Simulation summary

tetragonal HgCdCa$_2$Ge$_2$ (#115) was studied in PET-OMat-S (machine-learned potential), where its volume of the conventional unit cell equals 146.9 Å³ and its number of formula units Z equals 1. trigonal AlCdCuO$_3$ (#156) was studied in DFT (PBEsol), where its volume of the conventional unit cell (6 atoms) equals 63.00 Å³ and its volume per atom equals 10.50 Å³. tetragonal Bi$_2$PbO$_4$Br$_2$ (#139) was studied in r2SCANh, where its volume of the conventional unit cell (18 atoms) equals 335.9 Å³. Within r2SCAN+D4, rhombohedral Bi$_2$Sb$_2$Te$_2$S (#166) is found to have a volume of the conventional unit cell (hexagonal axes, Z = 3) of 663.8 Å³.